With r2SCAN, we obtain for RhPtAl in Pnma a shortest Rh–Al distance of 2.52 Å and a shortest Pt–Al distance of 2.54 Å.

With r2SCAN, we obtain for AlMnPdRu in F-43m, cubic a shortest Mn–Pd distance of 2.62 Å, a shortest Mn–Ru distance of 2.62 Å and a shortest Ru–Al distance of 2.62 Å.

With r2SCAN+rVV10, we obtain for ScSe3Si in R-3, rhombohedral a shortest Si–Si bond length of 2.25 Å, a shortest Si–Se distance of 2.29 Å and a shortest Sc–Se distance of 2.74 Å.

With r2SCAN, we obtain for AgAl7Ca2 in P4mm, tetragonal a shortest Ag–Al distance of 2.55 Å, a shortest Al–Al bond length of 2.57 Å, a shortest Ca–Al distance of 3.23 Å and a shortest Ca–Ag distance of 3.24 Å.

Calculations on cubic caesium potassium antimonide with r2SCAN+rVV10 yield a shortest Cs–K distance of 3.70 Å and a shortest K–Sb distance of 3.70 Å.

With r2SCAN+rVV10, we obtain for C6H6LaNO8S in P-1 a shortest H–O distance of 0.98 Å, a shortest H–C distance of 1.08 Å, a shortest C–O distance of 1.25 Å, a shortest N–O distance of 1.30 Å, a shortest C–C bond length of 1.37 Å and a shortest O–S distance of 1.46 Å.

With r2SCAN, we obtain for Ba2Zn4InGa3 in P-4m2 a shortest Zn–Ga distance of 2.64 Å, a shortest Zn–In distance of 2.75 Å and a shortest Ba–Zn distance of 3.46 Å.

Calculations on Au2GeV2Se4 in P21/c with r2SCAN+rVV10 yield a shortest V–Se distance of 2.46 Å and a shortest Au–Ge distance of 2.59 Å.

Calculations on Br5LiNp in C2/c, monoclinic with r2SCAN+U yield a shortest Li–Br distance of 2.52 Å and a shortest Np–Br distance of 2.74 Å.

Calculations on CsAlF4·2H2O in C2/c with r2SCAN yield a shortest O–H distance of 0.99 Å, a shortest H–F distance of 1.57 Å, a shortest Al–F distance of 1.79 Å and a shortest Cs–F distance of 3.00 Å.

With r2SCAN+U, we obtain for CrF6Ir in R-3, rhombohedral a shortest Cr–F distance of 1.92 Å and a shortest Ir–F distance of 2.01 Å.

With r2SCAN, we obtain for AgCuGaZn in P4mm, tetragonal a shortest Cu–Ga distance of 2.57 Å, a shortest Cu–Zn distance of 2.57 Å and a shortest Ag–Ag bond length of 2.81 Å.

Calculations on Ba2AgBiO6 in Fm-3m with r2SCAN yield a shortest Bi–O distance of 2.10 Å, a shortest Ag–O distance of 2.11 Å and a shortest Ba–O distance of 2.98 Å.

With r2SCAN, we obtain for AlCuSe4Zn2 in I-42m, tetragonal a shortest Al–Se distance of 2.40 Å, a shortest Cu–Se distance of 2.42 Å and a shortest Zn–Se distance of 2.45 Å.

With r2SCAN+rVV10, we obtain for Cu2SiTe3 in Fdd2, orthorhombic a shortest Si–Te distance of 2.51 Å and a shortest Cu–Te distance of 2.53 Å.

With r2SCAN, we obtain for PtS2V in P6_3/mmc, hexagonal a shortest Pt–S distance of 2.27 Å and a shortest V–S distance of 2.31 Å.

Calculations on KFe(CO3)(PO4) in P21 with r2SCAN+U yield a shortest C–O distance of 1.24 Å, a shortest P–O distance of 1.53 Å, a shortest Fe–O distance of 1.90 Å and a shortest K–O distance of 2.66 Å.

Calculations on orthorhombic B3Ni4 with r2SCAN yield a shortest B–B bond length of 1.78 Å and a shortest Ni–B distance of 2.01 Å.

Calculations on FeMoSn in F-43m, cubic with r2SCAN yield a shortest Fe–Sn distance of 2.53 Å and a shortest Mo–Fe distance of 2.53 Å.

With r2SCAN, we obtain for Al4Au3Ca2Zn in P-4m2, tetragonal a shortest Au–Al distance of 2.51 Å, a shortest Zn–Al distance of 2.58 Å and a shortest Ca–Al distance of 3.28 Å.

With r2SCAN+U, we obtain for FeO6SbZn2 in P2_1/m, monoclinic a shortest Sb–O distance of 1.95 Å, a shortest Zn–O distance of 1.97 Å and a shortest Fe–O distance of 2.02 Å.

Calculations on NiO4SrY in I4mm, tetragonal with r2SCAN+U yield a shortest Ni–O distance of 1.88 Å, a shortest Y–O distance of 2.24 Å and a shortest Sr–O distance of 2.36 Å.

Calculations on CoIrTi4 in P4/mmm, tetragonal with r2SCAN yield a shortest Ti–Co distance of 2.60 Å and a shortest Ti–Ir distance of 2.68 Å.

Calculations on BrInO4Y2 in Cmcm, orthorhombic with r2SCAN yield a shortest In–O distance of 2.04 Å, a shortest Y–O distance of 2.23 Å and a shortest Y–Br distance of 3.09 Å.